VFeH [P4/nmm] / DFT (r2SCAN) / magnetic moment: 0.0 μB per atom
fluorite-type lanthanum dihydride / r2SCAN+rVV10 / magnetic moment: 0.0 μB per atom
LiLa3Bi5 [P63/mcm, no. 193] / DFT (PBEsol) / magnetic moment: 0.0 μB per atom
Cs8O [Fm-3m] / DFT (r2SCAN) / magnetic moment: 0.0 μB per atom
BaCaIrH5 [P4/nmm, no. 129] / DFT (r2SCAN) / magnetic moment: 0.0 μB per atom
RbPd4S2 [Cmmm, no. 65] / r2SCAN+rVV10 (remark: the magnetic order is undecided) / magnetic moment: 0.1 μB per atom
layered double perovskite Cs4Bi2CdCl12 / r2SCAN+rVV10 / magnetic moment: 0.0 μB per atom
NiFe, (001) film, about 8 Å thick ({311} on the underlying cubic axes), with Mn for the outermost Fe / DFT (PBEsol) / magnetic moment: 1.9 μB per atom
Cs2NiGeBr6 [P-3m1, no. 164] / DFT (r2SCAN) / magnetic moment: 0.0 μB per atom
SrSc2ThO6 [Pmn21, no. 31] / DFT (r2SCAN) / magnetic moment: 0.0 μB per atom
NaLi3(NO3)4 [R32] / DFT (r2SCAN) / magnetic moment: 0.0 μB per atom
Heusler TbPd2In / DFT (r2SCAN) (remark: 4f moments left out) / magnetic moment: 0.0 μB per atom